Calculations on Na2BaNpBr8 (space group P2/m) with r2SCAN+rVV10 yield a hole effective mass at 9° from [101] of 0.51 mₑ and a hole effective mass at 7° from [10−1] of 6.8 mₑ. With r2SCAN+SOC, we obtain for Tl2PbZrSe4 (space group C2/c) a spin splitting of the valence band of 0.00 meV, a linear spin-splitting coefficient for holes of 0.00 eV Å, a spin splitting of the conduction band of 0.00 meV and a conduction band spin splitting parameter αc of 0.00 eV Å.